DFT results

When ZrSi2 on top of CdS(10-10) is calculated with r2SCAN with HSE06 band edges (remark: this method failed a lab check: a barrier's change between two contacts on one III–V crystal; this method failed a lab check: a barrier's change between two nitrides or other such compounds on Si or Ge), the electron barrier is 0.234 eV and the hole barrier is 1.93 eV. When an Ag3Sn(001)/Sm2O2S(01-11) Schottky contact is calculated with r2SCAN+rVV10 with HSE06 band edges (remark: this method failed a lab check: a barrier's change between two metals on one substrate; 4f levels left out), the electron barrier is 1.49 eV and the hole barrier is 2.45 eV. We ran r2SCAN+rVV10 with HSE06 band edges on Fm-3m Au(100) on Cmcm KCuO2(010) (remark: this method failed a lab check: a barrier's change between two metals on one substrate) and found that its electron barrier is 1.67 eV and its hole barrier is 1.27 eV. We ran r2SCAN with HSE06 band edges on Pd on top of β-Ga2O3(010) (remark: this method failed its lab check) and found that its electron barrier is 1.43 eV and its hole barrier is 2.76 eV. Measurements on Pd on Ga2O3 (β) find a Schottky barrier for electrons of 1.27 eV (single crystal, (010) face, 300 K, internal photoemission). When a Cu(111)/CuScS2(11-20) Schottky contact is calculated with r2SCAN+rVV10 with HSE06 band edges (remark: this method failed a lab check: a barrier's change between two metals on one substrate), the electron barrier is 0.653 eV and the hole barrier is 1.20 eV. When a Cu2SnTe3(010)/Cu2CdGeTe4(110) Schottky contact is calculated with r2SCAN+rVV10 with HSE06 band edges (remark: this method failed a lab check: a barrier's change between two metals on one substrate), the electron barrier is 0.0385 eV and the hole barrier is 0.487 eV. We ran r2SCAN+rVV10 with HSE06 band edges on a HfW2(100)/WO3(001) Schottky contact (remark: this method failed a lab check: a barrier's change between two metals on one substrate) and found that its electron barrier is -0.95 eV and its hole barrier is 2.61 eV. When O interstitial at the interface between C49-TiSi2(010) and Si0.5Ge0.5(001) (1.62 x 10^14 cm^-2) is calculated with DFT-HSE06 (remark: another sort of site lies lower; an idealized interface; the same calculation in r2SCAN failed its lab check), the electron barrier is 0.55 eV and the hole barrier is 0.38 eV. When a Ti2AlC(0001)/ScTaO4(110) Schottky contact is calculated with r2SCAN+rVV10 with HSE06 band edges (remark: this method failed a lab check: a barrier's change between two metals on one substrate), the electron barrier is 0.929 eV and the hole barrier is 4.86 eV. When Fm-3m Pd(100) on F-43m AlSb(100) is calculated with r2SCAN+rVV10 with HSE06 band edges (remark: this method failed a lab check: a barrier's change between two metals on one substrate), the electron barrier is 1.10 eV and the hole barrier is 0.46 eV. When the a-Nb0.7Ti0.3O2.35/4H-SiC interface is calculated with r2SCAN with hybrid band edges (remark: a learned potential made the glass; this method failed a lab check: barrier for electrons), the electron barrier is -0.207 eV. We ran r2SCAN+rVV10 with HSE06 band edges on Cu(001) bonded to rutile-structured SiO2(110) and found that its electron barrier is 3.42 eV. As measured, Cu on SiO2 (amorphous) has a Schottky barrier for electrons of 3.8 eV (film, metal Fermi level to SiO2 conduction band edge, MOS structure). When a ScPd3(100)/ZnIn2Se4(100) Schottky contact is calculated with r2SCAN+rVV10 with HSE06 band edges (remark: this method failed a lab check: a barrier's change between two metals on one substrate), the electron barrier is 0.744 eV and the hole barrier is 1.07 eV. We ran r2SCAN with HSE06 band edges on ScSi on top of InGaP2(110) (remark: this method failed a lab check: a barrier's change between two contacts on one III–V crystal; this method failed a lab check: a barrier's change between two nitrides or other such compounds on Si or Ge) and found that its electron barrier is 0.65 eV and its hole barrier is 1.08 eV. We ran r2SCAN with HSE06 band edges on Ru2B3 on top of AlN(000-1) (remark: this method failed its lab check) and found that its electron barrier is 2.57 eV and its hole barrier is 3.03 eV. When Pm-3m LaSn3(111) on P-3m1 La2O3(0001) is calculated with r2SCAN+rVV10 with HSE06 band edges (remark: this method failed a lab check: a barrier's change between two metals on one substrate), the electron barrier is 2.40 eV and the hole barrier is 2.88 eV. We ran r2SCAN+rVV10 with HSE06 band edges on a WP2(010)/Na3Sb(10-11) Schottky contact (remark: this method failed a lab check: a barrier's change between two metals on one substrate) and found that its electron barrier is 0.26 eV and its hole barrier is 0.63 eV. When PdCoO2 on top of GaSb(110) is calculated with r2SCAN with HSE06 band edges (remark: this method failed a lab check: a barrier's change between two contacts on one III–V crystal; this method failed a lab check: a barrier's change between two nitrides or other such compounds on Si or Ge), the electron barrier is 0.60 eV and the hole barrier is -0.06 eV. When the a-Hf0.9Ti0.1O2/single-layer MoS2 interface is calculated with r2SCAN with hybrid band edges (remark: a learned potential made the glass; this method failed its lab check), the electron barrier is 1.972 eV and the hole barrier is 1.765 eV. When a Hf(10-11)/NdScO3(001) Schottky contact is calculated with r2SCAN+rVV10 with HSE06 band edges (remark: this method failed a lab check: a barrier's change between two metals on one substrate; 4f levels left out), the electron barrier is 1.65 eV and the hole barrier is 4.47 eV. We ran r2SCAN with HSE06 band edges on Ni5Ga3 on InAs(110) (remark: this method failed its lab check) and found that its electron barrier is -0.52 eV and its hole barrier is 0.77 eV. We ran r2SCAN+rVV10 with HSE06 band edges on I4/m Nb5Te4(100) on F-43m ZnTe(110) (remark: this method failed a lab check: a barrier's change between two metals on one substrate) and found that its electron barrier is 0.787 eV and its hole barrier is 1.25 eV. When a Ti3Al(0001)/cubic GeTe(100) Schottky contact is calculated with r2SCAN+rVV10 with HSE06 band edges (remark: this method failed a lab check: a barrier's change between two metals on one substrate), the electron barrier is 0.507 eV and the hole barrier is -0.226 eV. When Im-3m Ta(110) on P63/mmc BN(0001) is calculated with r2SCAN+rVV10 with HSE06 band edges (remark: this method failed a lab check: a barrier's change between two metals on one substrate), the electron barrier is 2.37 eV and the hole barrier is 3.14 eV. When ErSi on top of diamond(110) is calculated with r2SCAN with HSE06 band edges (remark: this method failed its lab check; 4f levels left out), the electron barrier is 4.10 eV and the hole barrier is 1.20 eV.